Calculated properties

According to r2SCAN meta-GGA, Mg2B3C [Pmm2] has a magnetic moment of 0.00 μB per formula unit. At the GGA-PBE level, Ga₃Fe₃N₄Cl₄ [Imm2] (remark: another spin order may be lower) shows a total magnetic moment of 11.56 μB per formula unit. According to GGA-PBEsol, Mg2TiCd [P4/mmm] (remark: not the ground state) has a total magnetic moment of 0.69 μB per formula unit. At the B3LYP level, Al₁₆Cu₁₅LiSe₂₄S₈ [P1] shows a total magnetic moment per formula unit of 0.00 μB. According to HSE06 hybrid DFT, Lu5Ta3O6N6 [P1] has a net magnetic moment of 0.00 μB per formula unit. At the r2SCAN meta-GGA level, samarium palladium lead antimonide (Sm₈Pd₇PbSb₁₆) [I4̄m2] (remark: 4f moments left out) shows a net moment of 0.00 μB/formula unit. At the r2SCAN meta-GGA level, CuLu₃SiSe₇ [P6₃] shows a total spin moment of 0.00 μB/formula unit. According to DFT-LDA, BaSrMnSbO6 [F-43m] (remark: another spin order may be lower) has a net magnetic moment of 4.0 μB per formula unit. According to r2SCAN+U+rVV10, cesium thallium manganese chloride (CsTlMn₂Cl₆) [C2/c] has a total magnetization of 0.00 μB per formula unit. At the r2SCAN+U+rVV10 level, rubidium lithium iron iodide (RbLiFe₂I₈) [P3̄] shows a magnetic moment of 0.00 μB per formula unit. At the HSE06 hybrid DFT level, zinc-blende BePo [F-43m] shows a total magnetization of 0.00 μB per formula unit. According to r2SCAN meta-GGA, GaRbCs₂OS₂ [P2₁/c] has a net magnetic moment of 0.00 μB/formula unit.